Simulation summary

r2SCAN+U run on AlGaCoO4 [P41], at 300 K finished: κ_lat = 27 W/(m·K), lattice thermal conductivity κl in the absence of isotopic disorder = 28 W/(m·K), lattice thermal conductivity κL for 100 nm grains = 9.6 W/(m·K), lattice thermal diffusivity (D_lat) = 9.1 mm²/s, isochoric heat capacity Cv = 3.03 MJ/(m³ K), mode-heat-capacity-weighted average anharmonic linewidth as a percentage of frequency = 0.90
DFT-PBEsol run on Al5In3P6Sb2 [R3m] finished: enthalpy of formation = -0.3 eV/atom